AlTa3N (Cmcm) | r²SCAN | occupation n_5d per Ta atom 3.9 | barycentre of the filled part of the Ta 5d band referenced to the Fermi energy -3.04 eV | occupation n_3p per Al atom 2.3 | barycentre of the filled part of the Al 3p band referenced to the Fermi energy -3.48 eV | occupation n_2p per N atom 4.0 | barycentre of the filled part of the N 2p band referenced to the Fermi energy -6.74 eV
RbLaSnSe3 (P21/m) | r²SCAN+rVV10 | occupation n_4p per Rb atom 6.0 | band center ε_4p − E_VBM of occupied Rb states -11.06 eV | occupation n_5d per La atom 1.8 | occupation n_4f per La atom 0.2 | band center ε_4f − E_VBM of occupied La states -1.36 eV | occupation n_5s per Sn atom 1.7
Sc2BiCaO6 (R3) | r²SCAN | occupation n_2p per O atom 5.0 | band center ε_2p − E_VBM of occupied O states -2.54 eV
GaAgCa2 (Amm2) | r²SCAN | occupation n_4d per Ag atom 9.9 | barycentre of the filled part of the Ag 4d band referenced to the Fermi energy -5.11 eV | occupation n_4s per Ga atom 1.7 | barycentre of the filled part of the Ga 4s band referenced to the Fermi energy -5.94 eV | occupation n_4p per Ga atom 3.2 | barycentre of the filled part of the Ga 4p band referenced to the Fermi energy -1.45 eV
Rb2Sb4S7 (P2_1/c) | r²SCAN+rVV10 | occupation n_4p per Rb atom 6.0 | band center ε_4p − E_VBM of occupied Rb states -10.31 eV | occupation n_5s per Sb atom 1.8 | band center ε_5s − E_VBM of occupied Sb states -8.29 eV | occupation n_5p per Sb atom 2.5 | occupation n_3p per S atom 4.7
Fe2V5 (C2/m) | r²SCAN | occupation n_3d per V atom 4.0 | barycentre of the filled part of the V 3d band referenced to the Fermi energy -1.78 eV | occupation n_3d per Fe atom 6.8 | barycentre of the filled part of the Fe 3d band referenced to the Fermi energy -2.66 eV
GaScY2N (P4/mmm) | r²SCAN | occupation n_4p per Ga atom 2.6 | barycentre of the filled part of the Ga 4p band referenced to the Fermi energy -1.87 eV | occupation n_2p per N atom 4.2 | barycentre of the filled part of the N 2p band referenced to the Fermi energy -4.27 eV
Al5Cu4Sr2 (Fmmm) | r²SCAN | occupation n_3d per Cu atom 9.7 | barycentre of the filled part of the Cu 3d band referenced to the Fermi energy -3.45 eV | occupation n_3p per Al atom 2.7 | barycentre of the filled part of the Al 3p band referenced to the Fermi energy -2.84 eV
FeMgSc4 (F-43m) | r²SCAN | occupation n_3d per Sc atom 1.9 | barycentre of the filled part of the Sc 3d band referenced to the Fermi energy -1.15 eV | occupation n_3d per Fe atom 6.9 | barycentre of the filled part of the Fe 3d band referenced to the Fermi energy -2.08 eV
PuSe2I2 (P-1) | r²SCAN+rVV10 | occupation n_6d per Pu atom 2.4 | occupation n_5f per Pu atom 5.2 | band center ε_5f − E_VBM of occupied Pu states -1.27 eV | occupation n_4p per Se atom 4.1 | band center ε_4p − E_VBM of occupied Se states -2.40 eV | occupation n_5p per I atom 5.1
SnMnZnO4 (P4_122) | r²SCAN+U | occupation n_5p per Sn atom 0.9 | band center ε_5p − E_VBM of occupied Sn states -5.33 eV | occupation n_2p per O atom 5.2 | band center ε_2p − E_VBM of occupied O states -3.89 eV
Sn2Pd4Mg3 (P-3m1) | r²SCAN | occupation n_4d per Pd atom 9.5 | barycentre of the filled part of the Pd 4d band referenced to the Fermi energy -3.33 eV | occupation n_5s per Sn atom 1.5 | barycentre of the filled part of the Sn 5s band referenced to the Fermi energy -7.99 eV | occupation n_5p per Sn atom 3.3 | barycentre of the filled part of the Sn 5p band referenced to the Fermi energy -3.59 eV